Calculated properties

- cubic IrCu₂Al [F-43m]: vdW-DF3-opt1 lowest q = 0 optical phonon frequency ν_opt (minus sign if imaginary) 143.0 cm^-1